Simulation summary

1. Sr2MgReO6 (strontium magnesium rhenium oxide) [I4/m]: LAK magnetic moment 1.0 μB/formula unit
2. Ti3SnC2 MAX phase [P63/mmc]: DFT (r2SCAN) magnetic moment 0.00 μB/formula unit
3. GeLiNO [Pnma]: DFT (r2SCAN) total spin moment 0.00 μB per formula unit
4. Sc2TiO5 (scandium titanium oxide) [Cc]: r2SCAN+rVV10 magnetic moment 0.00 μB per formula unit
5. Co4Al3Si [Im-3m]: DFT-LDA (remark: other calculations of this phase find no net moment) net magnetic moment 0.85 μB per formula unit
6. ReMn3C (rhenium manganese carbide) [Pm-3m]: DFT (r2SCAN) net moment 0.00 μB per formula unit
7. Zr-Ru compound Zr2Ru [I4/mmm]: DFT (r2SCAN) net magnetic moment per formula unit 0.00 μB
8. FePt2Cr2Te4 (iron platinum chromium telluride) [P3m1]: DFT (r2SCAN) (remark: the magnetic order is undecided) net moment 2.83 μB/formula unit